1. La$_{2}$Fe$_{14}$B [P4$_{2}$/mnm, #136]: DFT-r2SCAN unit cell volume (68 atoms) 956.8 Å³